DFT results

## TaPt$_9$Sn$_2$ [#164]
r²SCAN results
unit-cell volume (12 atoms): 193.2 Å³
volume per atom: 16.10 Å³

## SrSn$_3$ [#166]
PBEsol results
unit-cell volume (hexagonal axes): 1340 Å³
number of formula units Z: 12
volume per atom: 27.91 Å³

## ScTaMn$_3$Co [#198]
r²SCAN results
unit-cell volume (24 atoms): 359.0 Å³

## TlTaO$_3$ [#148]
HSE06 results
unit-cell volume (hexagonal axes, Z = 6): 617.4 Å³

## Ru$_5$Ga [#65]
PBEsol results
unit-cell volume: 162.8 Å³
number of formula units Z: 2

## Al4BAs3Sb2 [Cm]
HSE06 results
unit-cell volume: 461.6 Å³
number of atoms in the cell: 20

## PdCuCd2 [Fm-3m]
PBEsol results
unit-cell volume: 256.3 Å³
number of formula units Z: 4

## B2 PtAl [Pm-3m]
EAM (force field) results
unit-cell volume (2 atoms): 30.84 Å³

## SiGe$_2$N$_4$ [#74]
PBEsol results
unit-cell volume (Z = 4): 262.4 Å³

## Ru2AuAl3 [Cmmm]
SevenNet-l3i5 (machine-learned potential) results
unit-cell volume: 173.2 Å³
number of formula units Z: 2
volume per atom: 14.43 Å³

## In$_8$N$_3$As$_4$Sb [#156]
r²SCAN results
unit-cell volume (16 atoms): 383.8 Å³

## TaRu$_8$ [#139]
PBEsol results
unit-cell volume: 249.3 Å³
number of formula units Z: 2

## Ce$_2$Co$_3$Ru [#166]
r²SCAN results
unit-cell volume (hexagonal axes, 18 atoms): 289.6 Å³
volume per atom: 16.09 Å³

## strontium titanate [#99]
LDA results
remark: doubtful
unit-cell volume: 57.65 Å³
number of atoms in the cell: 5

## Fr$_2$KAsH$_2$F$_4$ [#139]
HSE06 results
unit-cell volume (20 atoms): 412.0 Å³
volume per atom: 20.60 Å³

## Cd2GeSiAs4 [I-4]
HSE06 results
unit-cell volume: 394.5 Å³
number of formula units Z: 2